First-principles data

DFT (r2SCAN) gives Sc2AuAl3 (space group R-3m, No. 166) a mean Bader atomic volume of scandium of 12.5 Å³, a mean Bader atomic volume of gold of 32.0 Å³ and a mean Bader atomic volume of aluminum of 16.8 Å³. DFT (r2SCAN) predicts that La6ZnIn5 (space group Cmmm, No. 65) has a bulk modulus of 50 GPa. the study of adsorption in HSE06+D4 (starting from r²SCAN's structures) predicts that the (100) facet of Sn3WO6 (space group C2/c, No. 15) (slab: large) has a H adsorption energy (HSE06+D4) of 0.30 eV. DFT (r2SCAN) predicts that the (01-12) facet of BaBAsO5 (space group P3121, No. 152) has a surface energy per unit area of 0.68 J/m^2.